Computed values

Task: estimate the r²SCAN result for L21 SnTiRu2.
Answer: nearest neighbours (Ru–Sn) 2.71 Å and nearest neighbours (Ru–Ti) 2.71 Å

Q: What does r²SCAN give for RbYO2 (rubidium yttrium oxide) (R-3m, #166)?
A: The nearest neighbours (Y–O) is 2.31 Å and the nearest neighbours (Rb–O) is 2.91 Å.

Task: estimate the r²SCAN result for intermetallic MgZr2Mo (P4/mmm, #123).
Answer: nearest neighbours (Zr–Mo) 2.87 Å and nearest neighbours (Mg–Zr) 3.13 Å

Task: estimate the r²SCAN result for intermetallic WRu6Al5 (Cmmm, #65).
Answer: nearest neighbours (Ru–Al) 2.58 Å and nearest neighbours (W–Ru) 2.60 Å

Q: What does r²SCAN give for Sr2Sc2Sn2O (I4/mmm)?
A: The nearest neighbours (Sc–O) is 2.28 Å, the nearest neighbours (Sr–O) is 2.87 Å and the nearest neighbours (Sc–Sn) is 3.07 Å.

Q: What does r2SCAN+rVV10 give for intermetallic Eu5Bi3 (P63/mcm, #193)?
A: The nearest neighbours (Eu–Bi) is 3.24 Å.

Task: estimate the r2SCAN+U result for Rb2InPuBr6 (rubidium indium plutonium bromide) (P21/c, #14).
Answer: nearest neighbours (Pu–Br) 2.87 Å, nearest neighbours (In–Br) 3.23 Å and nearest neighbours (Rb–Br) 3.45 Å

Task: estimate the r²SCAN result for Tm3O4Cl (Cmcm).
Answer: nearest neighbours (Tm–O) 2.11 Å and nearest neighbours (Tm–Cl) 3.08 Å